DFT results

orthorhombic Al2Mg3Pt3 (space group Immm) by DFT (r2SCAN) → D_calc 9.462 g cm⁻³, avg. NN distance r_NN 2.630 Å, cell length a 3.875 Å, lattice parameter b 4.066 Å, cell parameter along the c axis 15.86 Å, average Al-site bond length (12 nearest neighbors) 2.761 Å
orthorhombic PS2Sc3 (space group Immm) by DFT (r2SCAN) → D_calc 3.52 g cm⁻³, E_compound − E_competing phases -5 meV/atom, crystal binding energy relative to isolated atoms 5.59 eV per atom, D(E_F) 0.42 per eV per atom
Ca2Fe2O7 (space group Fd-3m) by DFT (r2SCAN) → D_calc 4.23 g cm⁻³, E_compound − E_competing phases 89 meV/atom, crystal binding energy relative to isolated atoms 5.02 eV per atom, D(E_F) 0.10 per eV per atom
BiCoGeO5 (space group P21/c), no spin by r²SCAN+U+rVV10 → D_calc 7.13 g cm⁻³
a-Ge0.14Te0.86 by r²SCAN+rVV10 (remark: a learned potential made the glass) → material density 5.532 g cm⁻³, E 19.129 GPa, average CN 2.463, ΔE_f 0.093 eV per atom
monoclinic AsNaP5Pd3 (space group C2/c) by DFT (r2SCAN) → D_calc 5.41 g cm⁻³, E_compound − E_competing phases 27 meV/atom, crystal binding energy relative to isolated atoms 3.80 eV per atom
rhombohedral CuNSZr (space group R-3m) by DFT (r2SCAN) → D_calc 5.85 g cm⁻³, E_compound − E_competing phases 43 meV/atom, crystal binding energy relative to isolated atoms 5.61 eV per atom
orthorhombic B2NiSc (space group Pnma) by DFT (r2SCAN) → D_calc 5.05 g cm⁻³, E_compound − E_competing phases 34 meV/atom, crystal binding energy relative to isolated atoms 5.95 eV per atom, D(E_F) 0.35 per eV per atom
tetragonal AgCu2S4Sb (space group I-4) by r²SCAN+rVV10 → D_calc 4.90 g cm⁻³, E_compound − E_competing phases 38 meV/atom, crystal binding energy relative to isolated atoms 3.56 eV per atom
tetragonal Rh2TaTi (space group P4/mmm) by DFT (r2SCAN) → D_calc 11.68 g cm⁻³, avg. NN distance r_NN 2.729 Å, cell length a 4.647 Å, cell parameter along the c axis 2.862 Å, average Rh-site bond length (8 nearest neighbors) 2.729 Å
LaRhIn (space group P-62m), no spin by DFT (r2SCAN) → D_calc 8.49 g cm⁻³, crystal binding energy relative to isolated atoms 4.73 eV per atom, D(E_F) 0.777 per eV per atom
HfWOs2 (space group Fm-3m) by DFT (r2SCAN) → D_calc 19.27 g cm⁻³, E_compound − E_competing phases 342 meV/atom, crystal binding energy relative to isolated atoms 7.70 eV per atom, D(E_F) 1.14 per eV per atom
MgBe2(CN2)3 (space group P-3c1) by DFT (r2SCAN) → D_calc 1.97 g cm⁻³, E_compound − E_competing phases 135 meV/atom, crystal binding energy relative to isolated atoms 5.58 eV per atom
orthorhombic IrSbTa5V (space group Pmm2) by DFT (r2SCAN) → D_calc 15.34 g cm⁻³, avg. NN distance r_NN 2.610 Å, cell length a 5.166 Å, lattice parameter b 5.194 Å, cell parameter along the c axis 5.122 Å, average Ir-site bond length (12 nearest neighbors) 2.875 Å
amorphous Ge18Sb9Se73 by a learned potential → mass density ρ_m 4.260 g cm⁻³, number density of atoms 31.411 atoms/nm³
TiNbAl2 (space group I4/mmm) by DFT (r2SCAN) → D_calc 4.96 g cm⁻³, E_compound − E_competing phases -12 meV/atom, crystal binding energy relative to isolated atoms 5.01 eV per atom, D(E_F) 0.65 per eV per atom
a-AlSiOxNy (Al:Si = 58:42, O:N = 82:18) by r²SCAN+rVV10 (remark: a learned potential made the glass) → material density 2.83 g cm⁻³
Ag2ZnGa (space group Pmm2) by r²SCAN+rVV10 → D_calc 9.15 g cm⁻³, E_compound − E_competing phases 52 meV/atom, crystal binding energy relative to isolated atoms 2.75 eV per atom, D(E_F) 0.25 per eV per atom
tetragonal AlFeSi (space group I4mm) by DFT (r2SCAN) → D_calc 5.08 g cm⁻³, E_compound − E_competing phases 39 meV/atom, crystal binding energy relative to isolated atoms 4.54 eV per atom, D(E_F) 0.18 per eV per atom
AlBN2 (space group P21) by DFT (r2SCAN) → D_calc 2.93 g cm⁻³, E_compound − E_competing phases 55 meV/atom, crystal binding energy relative to isolated atoms 6.29 eV per atom
rhombohedral Co3Si4Tc (space group R3) by DFT (r2SCAN) → D_calc 6.96 g cm⁻³, crystal binding energy relative to isolated atoms 5.34 eV per atom, D(E_F) 0.07 per eV per atom
TiGe (space group Pnma) by DFT-PBEsol → D_calc 6.41 g cm⁻³, E_compound − E_competing phases 31 meV/atom, D(E_F) 0.23 per eV per atom [experiment: TiGe (orthorhombic, Pmm2): density = 5.86 g/cm³]
trigonal CrLiO6Se2 (space group P3) by r²SCAN+U → D_calc 4.01 g cm⁻³
triclinic CoNb2Ru5Ta2 (space group P-1) by DFT (r2SCAN) → D_calc 12.29 g cm⁻³, avg. NN distance r_NN 2.606 Å, cell length a 6.811 Å, lattice parameter b 6.812 Å, cell parameter along the c axis 7.414 Å